DFT results

Within DFT-HSE06, La substituting for Hf adjacent to Y substituting for Hf in baddeleyite-type HfO2 is found to have a metastable (-/2-) level relative to the valence band maximum of 1.00 eV and a metastable (-/2-) level's depth below the conduction band minimum of 4.68 eV.

Within Boltzmann equation in r2SCAN, arsenopyrite-type FeAsTe is found to have an off-diagonal fraction κ_OD/κ_L at 300 K (BTE, r2SCAN) of 1.00 %, a lattice thermal conductivity anisotropy ratio κ_max/κ_min at 300 K (BTE, r2SCAN) of 1.29, a r2SCAN BTE phonon thermal conductivity κ_ph in the direction of poorest heat conduction at 300 K of 15.14 W/mK, a ⟨Γ/ω⟩ (phonon BTE, r2SCAN, 300 K) of 0.30 % and a r²SCAN-calculated mean κ_ph at 300 K of 17.64 W/mK.

Within r2SCAN + spin-orbit coupling, C6H9N3O5 (P-1) is found to have a SOC-induced valence-band spin splitting of 0.00 meV, a valence-band spin-splitting constant of 0.00 eV Å, a conduction-band spin splitting of 0.00 meV and a coefficient α of the linear-in-k spin splitting in the conduction band of 0.00 eV Å.

Within HSE06 + spin-orbit coupling, n-type conduction in As2Te2S (R-3m) is found to have a maximum power factor divided by relaxation time at 300 K with a Seebeck coefficient magnitude of at least 100 μV/K of 2.8 ×10¹⁰ W/(m K² s).

Within the RPA on formation and cohesion (on r2SCAN's orbitals), Ti4H9 (I4/mmm) (remark: from hcp Ti) is found to have an energy of formation from the elements within the RPA of -0.36 eV atom⁻¹.

Sr2GaSn (Amm2) was studied in DFT-r2SCAN, where its partial DOS of Sr 4d states at E_F per eV and Sr atom equals 0.30, its partial DOS of Ga 4s states at E_F per eV and Ga atom equals 0.010, its partial DOS of Ga 4p states at E_F per eV and Ga atom equals 0.49, its partial DOS of Sn 5s states at E_F per eV and Sn atom equals 0.002 and its partial DOS of Sn 5p states at E_F per eV and Sn atom equals 0.17.

LuRbS2 (R-3m) (at a temperature of 300 K) was studied in r2SCAN+rVV10, where its cubic anharmonic force as a percentage of the harmonic force at classical thermal displacements equals 19, its percent 4-phonon contribution to τ⁻¹ of heat-carrying phonons equals 12 and its wave-like tunneling share of κ_L in percent equals 1.

Within DFT-r2SCAN, Li2Rb2GeO4(010) surface (P-1) (outermost layer Li, subsurface Rb, O and O, from the bulk band edges) is found to have a surface ionisation energy of 3.01 eV.

Zr4MgSc3 (P-1) was studied in DFT-r2SCAN, where its cell volume per atom equals 23.8 A^3/atom.

K2PS5 (P-1) was studied in r2SCAN+rVV10, where its C44 equals 14.4 GPa, its C55 equals 11.9 GPa, its C66 equals 6.8 GPa, its C14 equals 0.3 GPa, its C15 equals 3.0 GPa and its C16 equals 2.0 GPa.

Within r2SCAN and HSE06, CuK2Cs4Si2O8 (P42/mnm) is found to have a position of the strongest infrared absorption band of 890 cm⁻¹, an intensity of the strongest IR band of 1808 km/mol, a summed IR intensity ΣI_IR of 7053 km/mol and a highest LO frequency of the IR-active modes of 956 cm⁻¹.

Te replacing Si at the interface between C49-TiSi2(010) and Si(001) (0.84 x 10^14 cm^-2) was studied in DFT-r2SCAN (remark: an idealized interface; this method failed its lab check), where its Schottky barrier height change for electrons relative to the clean interface equals 0.11 eV.

Cs2Mo3O19P5 (P21/m) was studied in r2SCAN+U, where its hull distance equals 6 meV/atom and its volumetric mass density equals 3.76 g/cc.

Within r2SCAN with HSE06 band edges, a native Te interstitial in Ta2O9Te2 (P21/c) (remark: further charges may be stable) is found to have a no-phonon line energy for electron trapping by the defect in charge state +3 of 2.54 eV, a Franck-Condon shift d_FC for capture of an electron by a center of charge +3 of 0.83 eV, a mean phonon energy ħω for electron capture at q = +3 of 59 meV, a Huang–Rhys factor (lower bound) for electron capture in the +3 charge state of 14.1, a classical nonradiative multiphonon (NMP) barrier for electron capture in charge state +3 of 0.87 eV and an emission peak energy for radiative electron capture in charge state +3 of 1.71 eV.

Li3SmTb2Te6 (C2/m) was studied in DFT-HSE06 (remark: 4f levels left out), where its theoretical lowest direct bandgap equals 2.15 eV, its theoretical fundamental gap including spin–orbit effects equals 1.17 eV and its theoretical smallest direct gap including spin–orbit coupling (SOC) equals 2.03 eV.

Within DFT-HSE06, a Cu interstitial defect in O60Sc40 glass (remark: this method missed its lab check; a learned potential made the glass) is found to have a spread (1σ) across sites of the vertical defect level above E_v for charge +2 to +1 of 0.37 eV, a spread (1σ) across sites of the vertical defect level above E_v for charge +1 to +2 of 0.70 eV, a spread (1σ) across sites of the vertical defect level above E_v for charge 0 to +1 of 0.34 eV, a spread (1σ) across sites of the vertical defect level above E_v for charge 0 to -1 of 0.25 eV and a spread (1σ) across sites of the vertical defect level above E_v for charge -1 to 0 of 0.07 eV.

La substituting for Al adjacent to a Cu interstitial defect in α-Al2O3 (R-3c) was studied in DFT-r2SCAN (remark: La_Al–Cu_i(+2) is lower with its parts further apart), where its (3+/2+) level relative to the valence band maximum equals 0.60 eV and its (2+/+) level relative to the valence band maximum equals 1.96 eV.

Sc2K2Sb2S (I4/mmm) was studied in r2SCAN+rVV10, where its magnitude of C_Q(Sc) equals 20.8 MHz, its highest Sc NQR frequency equals 4.10 MHz, its main component V_zz of the EFG tensor at Sb equals -3.34 ×10²¹ V/m², its asymmetry parameter η of the Sb EFG tensor equals 0.00, its magnitude of C_Q(Sb) equals 43.9 MHz and its highest Sb NQR frequency equals 13.2 MHz.

GaAlSb2 (Pmn21) was studied in PET-OMat-S (machine-learned potential), where its min. optical phonon freq. at Γ (imag. as negative) equals 43.86 cm⁻¹.

Within DFT-PBEsol, Sn2MoHfS8 (C2/m) (-0.8% equibiaxial strain in (001)) is found to have a DOS near E_F (about ±0.4 eV) of 0.442 states/eV per atom, a strain energy E_s of 0.881 meV/atom and a mean biaxial stress (tension positive) of -0.726 GPa.

Sc2CuAuC (P4/mmm) was studied in DFT-r2SCAN, where its density of states at the Fermi level equals 0.51 per eV per atom.

Within DFT-r2SCAN, KAgHgS2 (C2/m) (+1.5% biaxial strain in the (010) plane) is found to have a cell volume per atom of 27.6 A^3/atom.

WNaCsF6 (P-31c) was studied in r2SCAN+U, where its spin splitting between the valence band edges equals 3.79 eV and its width of the fully spin-polarized energy window above the CBM equals 0.95 eV.

Within r2SCAN+rVV10, IrCoTe4 (P2/m) is found to have a mean atoms-in-molecules (AIM) charge on Co of 0.11 e, a mean atoms-in-molecules (AIM) charge on Ir of -0.43 e and a mean atoms-in-molecules (AIM) charge on Te of 0.08 e.

Within vdW-DF-cx, LaCu2SbO2SSe (Imm2) is found to have a conduction-band effective mass of 0.40 m_e.

SrB4O7 (Pmn21) was studied in DFT-r2SCAN, where its largest component of the Pockels tensor equals 0.83 pm/V, its maximum electro-optic figure of merit n³r equals 4.35 pm/V and its maximum electro-optic figure of merit n³r/ε (ε along the field) equals 0.46 pm/V.

Within DFT-HSE06, CuFe2Ba3O8 (Pmmm) is found to have a magnetization M of 0.61 Bohr magnetons per atom.

Within HSE06 + spin-orbit coupling, n-type conduction in MgSrBaTeO6 (F-43m) is found to have a (PF/τ)_max (300 K) of 2.5 ×10¹⁰ W/(m K² s), a (PF/τ)_max (600 K) of 6.9 ×10¹⁰ W/(m K² s) and a (PF/τ)_max (900 K) of 12 ×10¹⁰ W/(m K² s).

Ag2La6C (P21/c) was studied in DFT-r2SCAN, where its number of electrons per f.u. not assigned to any atom equals 0.16.

Cu2SrSiS4 (P-42c) was studied in DFT-PBEsol (remark: doubtful), where its conduction-band effective mass equals 0.27 m_e.

Within r2SCAN+rVV10, PbGa2PaBr8 (P2/m) is found to have a cell volume per atom of 35.5 A^3/atom.

Within r2SCAN with hybrid band edges, the a-LaYO3/InGaAs2 insulator-semiconductor interface (remark: a learned potential made the glass; this method failed its lab check) is found to have a conduction band offset (LaYO3 relative to InGaAs2) of 2.634 eV and a valence band offset (barrier for holes) of 2.231 eV.